When U2PtC2 [I4/mmm] is calculated with DFT-r2SCAN, the total magnetic moment per atom is 0.6 Bohr magnetons per atom.